Simulation summary

Crystal, Symmetry, System, Theory, Peak relaxation-time-normalized power factor at 300 K [×10¹⁰ W/(m K² s)], Peak relaxation-time-normalized power factor at 600 K [×10¹⁰ W/(m K² s)], Peak relaxation-time-normalized power factor at 900 K [×10¹⁰ W/(m K² s)]
K2CuTaSe4, "Fddd, No. 70", negative charge carriers (e⁻), r2SCAN + SOC, 11, 15, 16